- orthorhombic Cd$_{2}$PdCa (space group Cmcm, No. 63): r2SCAN total magnetic moment per formula unit 0.00 μ_B
- orthorhombic CoPtFeMn (space group Pmmm, No. 47): PBEsol total magnetic moment per formula unit 0.00 μ_B
- K2NiF4-type RuSr$_{2}$O$_{4}$: r2SCAN (remark: the magnetic order is undecided) total magnetic moment per formula unit 2.00 μ_B
- trigonal La$_{2}$CCl$_{2}$ (space group P$\bar{3}$m1, No. 164): r2SCAN+D4 total magnetic moment per formula unit 0.00 μ_B
- rhombohedral Fe$_{2}$BiTiO$_{6}$ (space group R3, No. 146): LAK total magnetic moment per formula unit 0.03 μ_B
- trigonal Au$_{3}$CsS$_{2}$ (space group P$\bar{3}$m1, No. 164): r2SCAN total magnetic moment per formula unit 0.00 μ_B
- tetragonal HfScLaO$_{5}$ (space group I4/mmm, No. 139): r2SCAN total magnetic moment per formula unit 0.00 μ_B
- tetragonal Ni$_{6}$CrSb (space group P4/mmm, No. 123): WC total magnetic moment per formula unit 2.54 μ_B
- CeFe10Al2 (space group C2/m): r2SCAN total magnetic moment per formula unit 23.54 μ_B
- orthorhombic CdCeCsSe$_{3}$ (space group Cmcm, No. 63): PBE total magnetic moment per formula unit 1.00 μ_B
- monoclinic W$_{3}$O$_{8}$ (space group P2/c, No. 13): r2SCAN+U total magnetic moment per formula unit 0.00 μ_B
- stannite SnHgCu$_{2}$S$_{4}$: r2SCAN+rVV10 total magnetic moment per formula unit 0.00 μ_B